Computed values

| Formula | Symmetry | Case | Theory | Remark | Result |
|---|---|---|---|---|---|
| lutetium tantalum oxide LuTaO₄ | I4₁/a, No. 88 | nitrogen atom occupying an oxygen lattice site (NO) | r²SCAN with HSE06 band edges | further charges may be stable | transition level above valence band (+3/+2) 0.95 eV; transition level below conduction band (+3/+2) 5.06 eV; transition level above valence band (+2/-1) 1.87 eV; transition level below conduction band (+2/-1) 4.14 eV |
| Ba2PN3 | Cmce | - | r²SCAN | - | mean Bader charge (Ba) 1.43 e; mean Bader charge (P) 3.39 e; mean Bader charge (N) -2.08 e |
| ordered BaTe₀.₇₅Se₀.₂₅ | Pmmm, No. 47 | - | r²SCAN+rVV10 | - | volume 41.4 Å³ per atom |
| Zr-Ni compound Zr₂Ni₃ | Cmce, No. 64 | - | r²SCAN | - | volume 15.2 Å³ per atom |
| LaZn3N3 | P63/mmc | - | r²SCAN | without LO-TO splitting | highest zone-center phonon frequency 663 cm⁻¹ |
| indium fluoride In₂F₃ | P1̄, No. 2 | - | r²SCAN | - | bulk over shear modulus 2.44; longitudinal sound speed 3.12 km/s; transverse sound speed 1.61 km/s; mean sound speed 1.80 km/s; Debye temperature 203 K; minimum lattice thermal conductivity 0.51 W/(m K) |
| KNaNdNbO₅ | P4/nmm, No. 129 | - | r²SCAN | - | rms displacement at 298 K (Nb, c) 0.067 Å; rms displacement at 298 K (Nb, perpendicular to c) 0.071 Å; rms displacement at 298 K (O, c) 0.111 Å; rms displacement at 298 K (O, perpendicular to c) 0.091 Å |
| Ga₂Al₂As₃P | Cmm2, No. 35 | - | HSE06 | - | calculated smallest direct gap 2.013 eV |
| rock-salt BaSe | - | - | r²SCAN+rVV10 | - | electrons per atom (filled shells, Ba 5p) 6.0; band centre from the valence band top (filled shells, Ba 5p) -11.92 eV; electrons per atom (filled shells, Se 4p) 5.5; band centre from the valence band top (filled shells, Se 4p) -0.83 eV |
| VO2 | P-1 | (010) surface, 5.0 Å film | r²SCAN | - | mean distance to the nearest neighbour 1.738 Å; distance between the film's outermost nuclei 3.816 Å; shortest distance between two atoms 1.663 Å |
| lanthanum platinum zinc germanide LaPtZn₂Ge | Imm2, No. 44 | - | r²SCAN | - | field gradient Vzz (La) -0.77 ×10²¹ V/m²; field gradient's asymmetry (La) 0.49; quadrupole coupling size (La) 3.86 MHz; highest NQR line (La) 0.806 MHz; field gradient Vzz (Ge) 5.93 ×10²¹ V/m²; field gradient's asymmetry (Ge) 0.26 |
| amorphous In₁₆.₁Ga₁₄Zn₁₂.₃O₅₇.₅ | - | - | r²SCAN+rVV10 | a learned potential made the glass | density 6.04 g/cm³ |
| CaAl₂O(BO₃)₂ | R3̄c, No. 167 | holes | r²SCAN + spin-orbit coupling | The holes are so heavy that they may hop rather than move in bands, which the calculation assumes | Seebeck coefficient at 900 K (doping 1e+18 per cm³) 865 μV/K; Seebeck coefficient at 900 K (doping 1e+19 per cm³) 667 μV/K; Seebeck coefficient at 900 K (doping 1e+20 per cm³) 468 μV/K; Seebeck coefficient at 900 K (doping 1e+21 per cm³) 268 μV/K |
| scandium iridium cobalt germanide ScIrCoGe | F4̄3m, No. 216 | using the ScIrCoSn cell parameters | r²SCAN | - | elastic Debye temperature 257.0 K |
| scandium cobalt germanide Sc₄Co₇Ge₆ | Im3̄m, No. 229 | (100) surface plane, Sc₄Co₂-terminated, with Ge beneath | r²SCAN | - | work function 3.76 eV |
| potassium cobalt antimonide KCo₄Sb₁₂ | Im3̄, No. 204 | - | r²SCAN | - | spin polarisation of the current, negative for the minority spin 100 %; lowest plasma frequency of any direction 1.62 eV; highest plasma frequency of any direction 1.62 eV; resistivity times mean free path 64.7 10⁻¹⁶ Ω m²; resistivity times mean free path, along the best axis 64.7 10⁻¹⁶ Ω m²; resistivity times mean free path, along the worst axis 64.7 10⁻¹⁶ Ω m² |
| MgMn2Se3 | Immm | (010) surface, ending in MgMn2Se3 over MgMn2Se3 | r²SCAN | - | outer atoms move out from slab middle (Mn) -0.17 Å; outer atoms move out from slab middle (Se) 0.09 Å; outer atoms move out from slab middle (Mg) -0.14 Å |
| Sr-Pd-Au-Ga compound Sr₂Pd₄AuGa₃ | P4̄m2, No. 115 | - | r²SCAN | - | field gradient Vzz (Sr) 1.21 ×10²¹ V/m²; field gradient's asymmetry (Sr) 0.51; quadrupole coupling size (Sr) 8.89 MHz; highest NQR line (Sr) 1.45 MHz |
| Pd-Ag-Sn compound Pd₁₄AgSn | P4/mmm, No. 123 | - | r²SCAN | - | unscreened plasma energy of free electrons 4.38 eV; least unscreened plasma energy over polarisations 3.94 eV; plasmonic quality −ε1/ε2 at 633 nm 0.72; sunlight absorbed by an opaque piece 29 %; daylight through a 10 nm film 25 %; width of hyperbolic range 0.00 eV |
| Y-Ni-Zn compound Y₃Ni₂Zn₉ | Immm, No. 71 | - | r²SCAN | - | width of hyperbolic range 0.00 eV; mean interband ε2 from 800 to 2500 nm 47 |
| magnesium molybdenum nitride MgMoN₂ | R3̄m, No. 166 | using the MgTiN₂ cell parameters | r²SCAN | - | elastic Debye temperature 776.6 K |
| LiAg2SbSe4 | I-4 | - | SOGGA | doubtful: the gap is so narrow that the bands may be crossed or inverted | calculated smallest direct gap 0.144 eV |
| tetragonal GeO₂ | - | germanium self-interstitial (Geᵢ) | r²SCAN with HSE06 band edges | further charges may be stable | transition level above valence band (+4/+2) 2.39 eV; transition level below conduction band (+4/+2) 1.35 eV; transition level above valence band (+2/+1) 3.65 eV; transition level below conduction band (+2/+1) 0.09 eV; transition level above valence band (+1/0) 3.71 eV; transition level below conduction band (+1/0) 0.02 eV |
| magnesium cadmium mercury telluride MgCdHg₂Te₄ | Cm, No. 8 | - | MACE-MPA-0 (machine-learned potential) | - | lowest optical phonon at the zone centre (negative if imaginary) 25.05 cm⁻¹ |